Calculated properties

Crystal & Space group & Functional & Spectral width of the transparent region above the lowest plasmon frequency [eV] & Width of the spectral range with hyperbolic behavior [eV] & Metric chroma (C*) & Color coordinate L* & a* value & CIELAB yellow-blue coordinate b* \\
\hline
trigonal Al3 H2 O6 Pt1 & P-3m1 & r²SCAN & 5.33 & 1.17 & 9 & 43 & 6 & -8 \\